Calculated properties

Formula & Symmetry & Theory & Result \\
\hline
Au & No. 225 & r2SCAN & cell volume V (4 atoms) 70.11 Å³ \\
CoPd3Au2Sn8 & Pm & r2SCAN & volume of the conventional unit cell 297.6 Å³; number of formula units Z 1; volume per atom 21.26 Å³ \\
CaCu3SnTc3O12 & Pmmn & r2SCAN+U & unit cell volume (Z = 4) 857.6 Å³; volume per atom 10.72 Å³ \\
Pb₂VO₂(SeO₃)₂Cl & No. 4 & LDA & volume of the conventional unit cell 412.4 Å³; number of atoms in the cell 28; volume per atom 14.73 Å³ \\